First-principles data

KAlH4P4O14(-122) slab in P-1, H (out of HPO) termination above HO2 (out of HPO6), HPO, PO4 (out of HPO6), KAl, HPO6, PO (out of HPO) and HPO, from the bulk band edges
functional: r2SCAN+rVV10
surface ionization energy: 7.14 eV